PET-OMat-S (machine-learned potential) gives CoFe3Ni2 (P3m1, #156) a unit cell volume (Z = 1) of 63.38 Å³.
PBE+D4 predicts that Al3GaPSb3 (Amm2, #38) has a unit cell volume (16 atoms) of 426.0 Å³.
r2SCAN+D3(BJ) gives C2H4N2S2 (P21/c, #14) a unit cell volume of 241.4 Å³ and a number of formula units Z of 2.
PBE predicts that Ag (Fm-3m) has a unit cell volume (4 atoms) of 71.16 Å³.
HSE06 predicts that bismuth zinc titanate (R3, #146) has a unit cell volume (hexagonal axes, Z = 3) of 387.6 Å³.
mBEEF gives BaMgSr4 (P4/mmm, #123) a unit cell volume of 314.2 Å³, a number of formula units Z of 1 and a volume per atom of 52.37 Å³.
PET-OMat-S (machine-learned potential) predicts that Si3Sn (R3m, #160) has a unit cell volume (hexagonal axes) of 287.1 Å³ and a number of atoms in the cell of 12.
r2SCAN predicts that CaCu2F11 (I4/mcm, #140) has a unit cell volume of 757.7 Å³ and a number of atoms in the cell of 56.
LDA gives hexagonal cadmium sulphide a unit cell volume (Z = 2) of 97.72 Å³ and a volume per atom of 24.43 Å³.
PBE+U gives LiMn8O16 (P1, #1) a unit cell volume (Z = 1) of 284.2 Å³ and a volume per atom of 11.37 Å³.
r2SCAN gives Ge2Si (I-4m2, #119) a unit cell volume (Z = 4) of 261.4 Å³.
r2SCAN+rVV10 gives ZnAl2SeS3 (Pnma) a unit cell volume (28 atoms) of 606.8 Å³.
LDA gives Ag4CaCd (F-43m, #216) a unit cell volume of 453.8 Å³ and a number of formula units Z of 4.
LDA predicts that AuNi5Sn2 (I4/mmm) has a unit cell volume of 209.0 Å³ and a number of formula units Z of 2.
r2SCAN predicts that cubic antiperovskite HNa3Te has a unit cell volume (5 atoms) of 105.1 Å³.
r2SCAN predicts that AuInNb4Ta2 (Pmma, #51) has a unit cell volume (Z = 2) of 294.7 Å³.
HSE06 predicts that Ir4NiPd4 (Imm2) has a unit cell volume (18 atoms) of 250.8 Å³ and a volume per atom of 13.94 Å³.
MACE-MPA-0 (machine-learned potential) gives Mg2O6SiSn (R3, #146) a unit cell volume (hexagonal axes, 30 atoms) of 310.5 Å³.
PET-OMat-S (machine-learned potential) predicts that CRu4 (Pm-3m, #221) has a unit cell volume of 63.90 Å³ and a number of atoms in the cell of 5.
r2SCAN+D3(BJ) gives AsMg4P2Rb (P4/mmm, #123) a unit cell volume (8 atoms) of 194.5 Å³.
r2SCAN gives In2Mn2Pt3 (Cmm2, #35) a unit cell volume of 251.7 Å³, a number of atoms in the cell of 14 and a volume per atom of 17.98 Å³.
r2SCAN gives Ca2I6Pb (P42/m, #84) a unit cell volume (Z = 2) of 1089 Å³ and a volume per atom of 60.50 Å³.
r2SCAN gives Ag2Ga3Al3 (C2/m) a unit cell volume (16 atoms) of 277.9 Å³.
vdW-DF predicts that S4SnTi (P2/m, #10) has a unit cell volume (Z = 1) of 142.0 Å³.
r2SCANh predicts that KN3Zr2 (I4/mmm, #139) has a unit cell volume of 188.2 Å³ and a number of atoms in the cell of 12.
r2SCAN+D3(BJ) predicts that gallium(II) selenide (Amm2, #38) has a unit cell volume (16 atoms) of 391.8 Å³ and a volume per atom of 24.48 Å³.
r2SCAN predicts that AlGa2Zr2 (C2/m, #12) has a unit cell volume (20 atoms) of 365.8 Å³.
HSE06 predicts that CdHgSe3TeZn2 (Cm, #8) has a unit cell volume (16 atoms) of 439.9 Å³ and a volume per atom of 27.49 Å³.
PBEsol gives Fe3MnZr4 (P4/mmm, #123) a unit cell volume (Z = 1) of 122.5 Å³ and a volume per atom of 15.32 Å³.
PET-OMat-S+D3(BJ) (machine-learned potential) gives GeO4Ti (P21, #4) a unit cell volume of 198.7 Å³, a number of formula units Z of 2 and a volume per atom of 16.55 Å³.
r2SCAN+rVV10 predicts that Ag3Cl6Cs (P1, #1) has a unit cell volume (Z = 1) of 254.0 Å³.
r2SCAN+rVV10 gives Eu3P2S8 (R-3c, #167) a unit cell volume (hexagonal axes, Z = 6) of 1920 Å³.